First-principles data

Calculations on InAcIO6 [P312] with DFT (r2SCAN) yield a convex hull distance ΔE_hull of 93 meV per atom, a cohesive energy (E_coh) of 4.36 eV/atom, a DOS at EF of 0.07 per eV per atom, a γ_bare of 1.53 mJ/(mol K²), a ρ of 6.68 g/cm3 and a formation enthalpy with spin-orbit coupling of -1.656 eV/atom.
Calculations on Ba2Ag3Zn [Fmmm] with DFT (r2SCAN) yield a convex hull distance ΔE_hull of 12 meV per atom, a cohesive energy (E_coh) of 2.63 eV/atom, a DOS at EF of 0.68 per eV per atom, a γ_bare of 9.54 mJ/(mol K²) and a ρ of 6.24 g/cm3.
Calculations on Y5Sc4Pd4 [I4/m] with DFT (r2SCAN) yield a convex hull distance ΔE_hull of 57 meV per atom, a cohesive energy (E_coh) of 4.63 eV/atom, a DOS at EF of 1.02 per eV per atom, a γ_bare of 31.3 mJ/(mol K²) and a ρ of 5.55 g/cm3.
Calculations on Mn2CaSi2C [P4/mmm] with DFT (r2SCAN) yield a convex hull distance ΔE_hull of 139 meV per atom, a cohesive energy (E_coh) of 4.52 eV/atom, a DOS at EF of 0.44 per eV per atom, a γ_bare of 6.18 mJ/(mol K²) and a ρ of 4.21 g/cm3.
With DFT (r2SCAN), we obtain for Hf2NiAsP [P63/mmc] a convex hull distance ΔE_hull of 57 meV per atom, a cohesive energy (E_coh) of 5.83 eV/atom, a DOS at EF of 0.16 per eV per atom, a γ_bare of 1.90 mJ/(mol K²), a ρ of 10.62 g/cm3 and a formation enthalpy with spin-orbit coupling of -1.097 eV/atom.
With DFT (r2SCAN), we obtain for TlTi2C MAX phase a convex hull distance ΔE_hull of 0.0 meV per atom, a cohesive energy (E_coh) of 5.45 eV/atom, a DOS at EF of 0.28 per eV per atom, a γ_bare of 2.68 mJ/(mol K²), a ρ of 8.49 g/cm3 and a formation enthalpy with spin-orbit coupling of -0.707 eV/atom. Measurements on TlTi2C (P63/mmc) find a density of 8.59 g/cm³ (X-ray diffraction).
With DFT (r2SCAN), we obtain for Mo2VB2 [Cmmm] a convex hull distance ΔE_hull of 74 meV per atom, a cohesive energy (E_coh) of 6.21 eV/atom, a DOS at EF of 0.42 per eV per atom, a γ_bare of 4.95 mJ/(mol K²) and a ρ of 8.06 g/cm3.
Calculations on In2AgPt2Mg5 [P4/mbm] with DFT (r2SCAN) yield a convex hull distance ΔE_hull of 133 meV per atom, a cohesive energy (E_coh) of 3.17 eV/atom, a DOS at EF of 0.35 per eV per atom, a γ_bare of 8.3 mJ/(mol K²), a ρ of 7.19 g/cm3 and a formation enthalpy with spin-orbit coupling of -0.397 eV/atom.